DFT results

Formula; Space group; Theory; Result
BiCuW2O8; P-1; hybrid DFT (HSE06); "cell volume V 162.0 Å³; number of atoms in the cell 12; volume per atom 13.50 Å³"
HfSeS; F-43m; r2SCAN+rVV10; "cell volume V (Z = 16) 1156 Å³; volume per atom 24.09 Å³"
ScPb2NbO6; Amm2; SevenNet-l3i5 (machine-learned potential); "cell volume V (Z = 2) 289.0 Å³; volume per atom 14.45 Å³"
YLaO3; P3m1; DFT (LDA); "cell volume V 71.75 Å³; number of atoms in the cell 5"
Ir3Ti2Li; P4/mmm; DFT-PBEsol; "cell volume V 82.25 Å³; number of formula units Z 1"
AgNiTe; P4/nmm; DFT (LDA); cell volume V (6 atoms) 103.6 Å³
PdNa2C2; Fddd; r2SCAN+rVV10; "cell volume V (Z = 8) 711.2 Å³; volume per atom 17.78 Å³"
Al3Ni3Zr2Hf; Amm2; DFT-PBEsol; "cell volume V 278.1 Å³; number of atoms in the cell 18; volume per atom 15.45 Å³"
Zn3MgO4; Pmm2; DFT (r2SCAN); "cell volume V 94.64 Å³; number of atoms in the cell 8"
GaBP2; P-4m2; PET-OMAD-S (machine-learned potential); "cell volume V (Z = 1) 61.65 Å³; volume per atom 15.41 Å³"
Ge5HfN8; I-4; PET-OMat-S (machine-learned potential); "cell volume V 346.0 Å³; number of atoms in the cell 28"
Pd2TiZrSi2; R3m; HSEsol; "cell volume V (hexagonal axes) 308.8 Å³; number of formula units Z 3"
MgHgZn2Se4; P-4m2; hybrid DFT (HSE06); "cell volume V 203.6 Å³; number of formula units Z 1"
TiCu2SeTe2; Cmc21; SevenNet-0 (machine-learned potential); cell volume V (24 atoms) 531.8 Å³
BiSbTe3; R3m; DFT (LDA); "cell volume V (hexagonal axes) 483.7 Å³; number of formula units Z 3; volume per atom 32.25 Å³"
In2RhPd; P4/mmm; DFT (LDA); cell volume V (Z = 1) 65.10 Å³